{"formula": "ordered In0.5Al0.5Sb", "sg": "R3m", "case": "H interstitial, in the growth that favours it most", "xc": "r2SCAN+rVV10 with HSE06 band edges", "charge-state +1 formation energy (EF at the VB maximum) [eV]": 1.56, "charge-state -1 formation energy (EF at the VB maximum) [eV]": 2.19}
{"formula": "Ag4CdSi2Te7", "sg": "C2", "case": "temperature: 600, bands: hse06, carriers: holes, doping: 19", "xc": "perturbation theory (r2SCAN)", "ε_inf specified in the AMSET settings": 10.0}